DFT results

Crystal  Theory  Result
YPt3(100)/Ba2CaWO6(001) interface  r2SCAN+rVV10  minimum interfacial distance 2.37 angstrom; interface dipole (ID) 0.97 eV
TiSb2(101)/perovskite CaSnO3(100) interface  r2SCAN+rVV10  minimum interfacial distance 1.83 angstrom; interface dipole (ID) 0.218 eV
P63/mmc Zr(0001) on P63/m Si3N4(10-10)  r2SCAN+rVV10  minimum interfacial distance 2.11 angstrom; interface dipole (ID) -0.545 eV
Ti3AlN(110)/BaTiF6(01-12) interface  r2SCAN+rVV10  minimum interfacial distance 2.04 angstrom; interface dipole (ID) -0.673 eV
Sr3Sn2O7(100)/InGaP2(001) [zincblende (100)] interface  r2SCAN+rVV10  minimum interfacial distance 1.91 angstrom
SrSn(111)/SrAl4O7(110) interface  r2SCAN+rVV10  minimum interfacial distance 2.34 angstrom; interface dipole (ID) 0.78 eV
Ti3Ge(100)/AlInN2(010) [wurtzite (10-10)] interface  r2SCAN+rVV10  minimum interfacial distance 1.85 angstrom; interface dipole (ID) -0.28 eV
ScNi2(100)/SnO2(100) interface  r2SCAN+rVV10  minimum interfacial distance 1.90 angstrom; interface dipole (ID) -2.33 eV
HfH2(112)/TiCoSb(110) interface  r2SCAN+rVV10  minimum interfacial distance 2.20 angstrom; interface dipole (ID) -0.87 eV
Ti(10-11)/ZnGa2Se4(100) interface  r2SCAN+rVV10  minimum interfacial distance 2.49 angstrom; interface dipole (ID) -0.807 eV
ScS(100)/Si(100) interface  r2SCAN+rVV10  minimum interfacial distance 2.82 angstrom; interface dipole (ID) -1.88 eV
Pnma NiGe(001) on I4/mmm Ba4Sb2O(001)  r2SCAN+rVV10  minimum interfacial distance 2.74 angstrom; interface dipole (ID) 1.48 eV